[DFT-r2SCAN] Pd₅RuGeSi₂ (space group Amm2): volume of the unit cell (18 atoms) = 261.0 Å³
[r²SCAN+rVV10] LuCsOF₂ (space group P4/mmm): conventional cell volume = 85.30 Å³, number of atoms in the cell = 5
[DFT-r2SCAN] In₂Pd₅Hf (space group I4/mmm): unit-cell volume (Z = 2) = 265.6 Å³, volume per atom = 16.60 Å³
[rev-vdW-DF2] Ti₃SiGe₄ (space group P4̄3m): cell volume = 197.0 Å³, number of atoms in the cell = 8
[r²SCAN+U] V₃Mn₂Pb₂NaO₁₂ (space group C2/c): unit-cell volume (80 atoms) = 1089 Å³
[r²SCANh] HgPbLi₂Te₄ (space group I4̄2m): conventional cell volume = 536.2 Å³, number of formula units Z = 2
[SevenNet-0 (machine-learned potential)] LiTi (space group Pm3̄m): volume of the unit cell (Z = 1) = 27.88 Å³
[DFT-r2SCAN] ZnMg₂Cu₃Cs₃Te₆ (space group Imm2): unit cell volume (Z = 2) = 937.8 Å³
[DFT-r2SCAN] Cu₂ScLuO₄ (space group P3̄m1): cell volume V (Z = 1) = 108.8 Å³
[DFT-PBEsol] Zn₃Pd₃ZrMg₅ (space group Imm2): cell volume (Z = 2) = 400.2 Å³
[DFT-r2SCAN] Cr₂La₃C₆ (space group P6₃/m): cell volume (22 atoms) = 325.4 Å³
[rev-vdW-DF2] Pd2Cd3 (space group P-3m1): conventional cell volume = 100.5 Å³, number of atoms in the cell = 5
[r²SCAN+D3(BJ)+SOC] GaHg₂CuS₄ (space group I4̄2m): unit cell volume = 345.2 Å³, number of formula units Z = 2
[DFT-r2SCAN] TiRu3Al2 (space group P4/mmm): unit-cell volume = 81.98 Å³, number of atoms in the cell = 6
[PET-OMat-S (machine-learned potential)] Al₂PtNiCo₃Ti₃ (space group Cm): cell volume V (20 atoms) = 267.2 Å³, volume per atom = 13.36 Å³
[DFT-r2SCAN] silver tetrathiophosphate (space group P4̄3m): cell volume V (Z = 1) = 173.7 Å³
[DFT-r2SCAN] BaAg2Ge2 (space group I4/mmm): cell volume V (10 atoms) = 229.6 Å³, volume per atom = 22.96 Å³
[DFT (LDA)] zinc-blende gallium bismuthide: unit cell volume = 244.7 Å³, number of formula units Z = 4
[r²SCAN+rVV10] Ti(NO3)4 (space group P21/c): unit cell volume = 828.9 Å³, number of atoms in the cell = 68
[DFT-r2SCAN] TaTiTbN₄ (space group P2₁/c): unit cell volume = 320.9 Å³, number of atoms in the cell = 28
[DFT-PBEsol] Ba2CdB2O6 (space group C2/m): unit cell volume = 294.4 Å³, number of atoms in the cell = 22
[DFT (LDA)] TiS (space group P-6m2): unit cell volume (Z = 1) = 28.04 Å³, volume per atom = 14.02 Å³
[DFT-PBEsol] Fe₂RuCr (space group P4/mmm) (remark: doubtful): unit-cell volume = 45.51 Å³, number of formula units Z = 1
[r²SCAN+rVV10] Ga₂CdBr₂Cl₂ (space group C2/m): unit cell volume = 387.1 Å³, number of atoms in the cell = 14